Calculated properties

DFT (PBEsol) gives CuGa$_3$P$_2$Se$_2$ (space group P$\bar{4}$m2) a unit cell volume (8 atoms) of 166.2 Å³.
r2SCAN+rVV10 gives C$_{13}$H$_{12}$N$_2$O$_4$S$_2$ (space group P$\bar{1}$) a unit cell volume (Z = 2) of 700.9 Å³.
r2SCAN+U gives MnInTeO$_6$ (space group Pc) a unit cell volume (18 atoms) of 208.8 Å³ and a volume per atom of 11.60 Å³.
SevenNet-0 (machine-learned potential) predicts that Sr$_2$BiBr$_2$ (space group I4/mmm) has a unit cell volume of 367.2 Å³ and a number of formula units Z of 2.